Computed values

rock-salt YN in Fm-3m, +0.5% biaxial strain in the (001) plane / HISS / lowest optical-branch frequency at the BZ center (negative for an imaginary mode) 226.8 cm^-1
rhombohedral Cd2Ga2S5 in #160 / DFT-HSE06 / calculated VBM–CBM gap 0.00 eV
orthorhombic potassium selenide in #62 / r2SCAN+rVV10 / minimum K–Se interatomic distance 3.18 angstrom
monoclinic La2(CN2)3 in #12 / DFT-r2SCAN / calculated minimum direct band gap 3.07 eV